Simulation summary

## MgP8N14 [Cmcm]
r²SCAN results
electron effective mass along the c axis: 0.37 m₀
electron effective mass along the b axis: 1.1 m₀
conduction-band effective mass along a: 1.2 m₀

## Ba4Mn3AmO12 [R-3m]
r²SCAN+U results
in-plane electron effective mass m*ab: 21 m₀

## RbLuBeS3 [Cmcm]
r²SCAN results
conduction-band effective mass along a: 0.30 m₀
electron effective mass along the b axis: 1.2 m₀
electron effective mass along the c axis: 1.2 m₀

## Ca3Th2PuN6 [C2/m]
r²SCAN results
mn* at 8° to the bc-plane normal: 5.7 m₀
electron effective mass along the b axis: 9.4 m₀
electron effective mass me* at 8° from c: 16 m₀

## C6H4Br2O [P21/c]
r²SCAN+rVV10 results
electron effective mass along the b axis: 1.2 m₀
electron effective mass along the c axis: 4.0 m₀

## TlAsO2 [Cc]
r²SCAN+rVV10 results
effective electron mass at 15° to the a direction: 0.45 m₀
electron effective mass along the b axis: 0.55 m₀
electron effective mass at 15° from the normal to the ab plane: 0.59 m₀

## LaBi2IO8 [Cmmm]
r²SCAN results
electron effective mass along the c axis: 0.58 m₀
electron effective mass along the b axis: 0.73 m₀
conduction-band effective mass along a: 3.1 m₀

## Rb4H3Cl [Cmmm]
r²SCAN+rVV10 results
conduction-band effective mass along a: 0.50 m₀
electron effective mass along the c axis: 0.69 m₀
electron effective mass along the b axis: 1.8 m₀

## Tb5As2O10Cl [C2/m]
r²SCAN results
electron effective mass at 5° from the normal to the ab plane: 0.88 m₀
electron effective mass along the b axis: 1.3 m₀
effective electron mass at 5° to the a direction: 4.5 m₀

## Al2Se3 [Cc]
r²SCAN results
conduction-band effective mass normal to the (001) plane: 0.21 m₀
electron effective mass along the b axis: 0.29 m₀
conduction-band effective mass along a: 0.29 m₀

## Ti2Te2O5F5 [P2_1/m]
r²SCAN+U+rVV10 results
mn* at 6° to the bc-plane normal: 8.0 m₀
electron effective mass me* at 6° from c: 21 m₀
electron effective mass along the b axis: 24 m₀

## Cs2PaNp3O12 [P-1]
r²SCAN results
conduction-band effective mass along the [10−1] axis: 1.9 m₀